DFT results

Calculations on TaCu2Se4 [No. 111] with r2SCAN+rVV10 yield a net spin magnetic moment including spin–orbit interaction of 0.66 μB per formula unit.
Calculations on K4AcPu3O12 [C2/m] with r2SCAN+U yield a net spin magnetic moment including spin–orbit interaction of 6.64 μB per formula unit.
With DFT-r2SCAN, we obtain for Sn3Ca5 [No. 140] a net spin magnetic moment including spin–orbit interaction of 0.41 μB per formula unit.
Calculations on SnIn2Ni9 [No. 123] with DFT-r2SCAN yield a net spin magnetic moment including spin–orbit interaction of 2.19 μB per formula unit.
With DFT-r2SCAN, we obtain for Hf4C2S [No. 166] a net spin magnetic moment including spin–orbit interaction of 0.26 μB per formula unit.
With DFT-r2SCAN, we obtain for Sn3Sc10Te3 [No. 189] a net spin magnetic moment including spin–orbit interaction of 3.31 μB per formula unit.
Calculations on La7As5Te [No. 63] with r2SCAN+rVV10 yield a net spin magnetic moment including spin–orbit interaction of 0.89 μB per formula unit.
Calculations on Zn3PtSc6 [No. 11] with DFT-r2SCAN yield a net spin magnetic moment including spin–orbit interaction of 0.89 μB per formula unit.
With r2SCAN+rVV10, we obtain for Bi2In2Y5 [No. 64] a net spin magnetic moment including spin–orbit interaction of 0.97 μB per formula unit.
With DFT-r2SCAN, we obtain for La7Rh2Te2 [Cm] a net spin magnetic moment including spin–orbit interaction of 0.23 μB per formula unit.
With DFT-r2SCAN, we obtain for Mn4Sb3 [No. 12] a net spin magnetic moment including spin–orbit interaction of 3.85 μB per formula unit.
Calculations on SnRh4Sr2Sb3 [No. 115] with DFT-r2SCAN yield a net spin magnetic moment including spin–orbit interaction of 0.62 μB per formula unit.
Calculations on AlWZr [No. 166] with DFT-r2SCAN yield a net spin magnetic moment including spin–orbit interaction of 0.26 μB per formula unit.
With DFT-r2SCAN, we obtain for Pt2Ni5Nb [No. 55] a net spin magnetic moment including spin–orbit interaction of 1.89 μB per formula unit.
Calculations on Pt3Sc7 [No. 186] with DFT-r2SCAN yield a net spin magnetic moment including spin–orbit interaction of 2.50 μB per formula unit.
With r2SCAN+rVV10, we obtain for IrHg2F6 [No. 136] a net spin magnetic moment including spin–orbit interaction of 0.83 μB per formula unit.
With r2SCAN+rVV10, we obtain for Sc12Ir3Br16 [P-1] a net spin magnetic moment including spin–orbit interaction of 0.67 μB per formula unit.
With DFT-r2SCAN, we obtain for ZnAuLa4 [No. 62] a net spin magnetic moment including spin–orbit interaction of 0.49 μB per formula unit.
With DFT-r2SCAN, we obtain for Sn4ZnNi15 [No. 123] a net spin magnetic moment including spin–orbit interaction of 2.41 μB per formula unit.
With DFT-r2SCAN, we obtain for Ir7RhCr4 [No. 2] a net spin magnetic moment including spin–orbit interaction of 0.83 μB per formula unit.
Calculations on AlInAu2Pd2Ti2 [No. 115] with DFT-r2SCAN yield a net spin magnetic moment including spin–orbit interaction of 0.27 μB per formula unit.
With DFT-r2SCAN, we obtain for Pb3NiLa5 [No. 193] a net spin magnetic moment including spin–orbit interaction of 0.48 μB per formula unit.